Formula; Symmetry; Functional; Remark; Result
Sr2AgGe2; C2/m; r²SCAN; -; "elastic constant (C44) 35.7 GPa; elastic constant (C55) 28.6 GPa; elastic constant (C66) 29.4 GPa; elastic constant (C15) -11.9 GPa; elastic constant (C25) -1.3 GPa; elastic constant (C35) -12.2 GPa"
SrAg2AsS4; I222; r²SCAN; elastically unstable; density 4.54 g/cm³